Computed values

| Formula | Space group | System | Method | Remark | Result |
|---|---|---|---|---|---|
| Li2PaCl6 | P42/mnm | - | DFT-r2SCAN | - | other spins edge below the valence band top 2.64 eV; other spins edge above the conduction band bottom 0.33 eV |
| tetragonal Li2CaNbF8 | I-4, No. 82 | - | DFT-r2SCAN | - | mean Bader charge (Li) 0.92 e; mean Bader charge (Ca) 1.70 e; mean Bader charge (Nb) 2.74 e; mean Bader charge (F) -0.78 e |
| BAs | - | Cl_i migration, zinc-blende, 1+ charge state | DFT-HSE06 | this method missed its lab check | migration barrier (in all three dimensions) 1.72 eV |
| orthorhombic LuHfZr2 | Cmmm, No. 65 | - | PET-MAD-S 1.6 (machine-learned potential) | - | formation energy 0.06 eV/atom |
| Cu10Sn3 | P63/m | - | DFT-r2SCAN | - | bulk modulus 128 GPa |
| triclinic C4H12BN | P-1, No. 2 | - | r2SCAN+rVV10 | - | mean Bader charge (C) -0.05 e; mean Bader charge (H) -0.04 e; mean Bader charge (B) 1.96 e; mean Bader charge (N) -1.27 e |
| Cd2SeS | I-42d | holes | r2SCAN+SOC | - | highest power factor over relaxation time (300 K) 11 ×10¹⁰ W/(m K² s); highest power factor over relaxation time (600 K) 35 ×10¹⁰ W/(m K² s); highest power factor over relaxation time (900 K) 62 ×10¹⁰ W/(m K² s) |
| rock-salt HoPo | - | (100) surface, HoPo-terminated, with HoPo beneath | r2SCAN+rVV10 | - | work function 3.34 eV |
| orthorhombic HgBeS2 | Pna21, No. 33 | - | DFT-r2SCAN | signs depend on the cell's orientation | piezoelectric strain coefficient (d15) 7.9 pC/N; piezoelectric strain coefficient (d24) 8.1 pC/N; piezoelectric strain coefficient (d31) 1.6 pC/N; piezoelectric strain coefficient (d32) 2.6 pC/N; piezoelectric strain coefficient (d33) -3.3 pC/N |
| La2CoNi3Si4 | P-4m2 | - | DFT-r2SCAN | - | log moment slope with log volume 0.16; hydrostatic bulk modulus 121 GPa |
| orthorhombic SrHo2S4 | Pnma, No. 62 | - | DFT-r2SCAN | - | distance to the next valence band 0.06 eV |
| Pd8P | I4/mmm | - | DFT-r2SCAN | - | plasma frequency 4.54 eV; rms Fermi velocity 3.04 ×10⁵ m/s; resistivity times mean free path 8.55 ×10⁻¹⁶ Ω m²; lowest plasma frequency 4.43 eV; highest plasma frequency 4.75 eV; resistivity times mean free path along best axis 8.31 ×10⁻¹⁶ Ω m² |